DFT results

Compound, Symmetry, Functional, Result
Li2TiO3, C2/m, HSE06, unit cell volume 210.5 Å³; number of formula units Z 4; volume per atom 8.770 Å³
full-Heusler HfNi2Sn, Fm-3m, HSE06, unit cell volume 241.8 Å³; number of atoms in the cell 16
Cr1 In1 O2, R3̄m, PBEsol, unit cell volume (hexagonal axes) 151.2 Å³; number of atoms in the cell 12
As1 Ga4 P1 Sb2, Amm2, HSE06, unit cell volume 401.2 Å³; number of formula units Z 2
lithium tetraiodoaluminate, P4̄m2, r2SCAN+rVV10, unit cell volume 203.7 Å³; number of atoms in the cell 6
Al1 N4 P3, P6̄m2, PBE+D3(BJ), unit cell volume (8 atoms) 91.29 Å³; volume per atom 11.41 Å³
F6 Mo1 Pb1, P1̄, r2SCAN, unit cell volume 107.4 Å³; number of formula units Z 1; volume per atom 13.43 Å³
monoclinic potassium hexachlorostannate, -, r2SCAN, unit cell volume 514.1 Å³; number of formula units Z 2
Al1 Ga1 In2 O6, P6̄m2, MACE-MPA-0+D3(BJ) (machine-learned potential), unit cell volume (10 atoms) 114.2 Å³
Cl3 Cs4 F9 Pb4, P4mm, PBEsol, unit cell volume (Z = 1) 520.4 Å³; volume per atom 26.02 Å³
Au2 Rb1, Fd3̄m, r2SCAN, unit cell volume (Z = 8) 574.1 Å³
K1 S3 Ta1, Cmc2₁, r2SCAN+rVV10, unit cell volume (20 atoms) 500.6 Å³
NbRh3, Pm-3m, LAK, unit cell volume (4 atoms) 60.44 Å³
Au1 Cu1 In2 Se2 Te2, C2, r2SCAN+rVV10, unit cell volume 454.2 Å³; number of formula units Z 2; volume per atom 28.39 Å³
tetragonal europium orthovanadate, I4₁/amd, r2SCAN+D3, unit cell volume (24 atoms) 331.2 Å³
Ta3 Ti1 W4, Pmm2, PET-OMAD-S (machine-learned potential), unit cell volume (8 atoms) 133.1 Å³
Ca1 O6 Sr1 Ti2, R3m, MACE-MPA-0 (machine-learned potential), unit cell volume (hexagonal axes) 365.0 Å³; number of formula units Z 3
Ba1 Ca1 O9 Sr2 Ta2, P3̄m1, r2SCAN, unit cell volume (15 atoms) 213.5 Å³
Hf1 S2 Se2 Ti1, P2/m, rVV10, unit cell volume 136.6 Å³; number of formula units Z 1
rhombohedral chromium tribromide, -, PBEsol, unit cell volume (hexagonal axes) 649.7 Å³; number of atoms in the cell 24
zirconium monogermanide, P2₁3, r2SCAN, unit cell volume (Z = 4) 157.2 Å³; volume per atom 19.65 Å³
K1 Sb1 Sn1, P6₃mc, PET-OMAD-S+D3(BJ) (machine-learned potential), unit cell volume 200.4 Å³; number of formula units Z 2
Al1 N2 Sc1, C2/m, BEEF-vdW, unit cell volume 243.4 Å³; number of formula units Z 6
Ga2PSb, P-4m2, PBE, unit cell volume (4 atoms) 100.7 Å³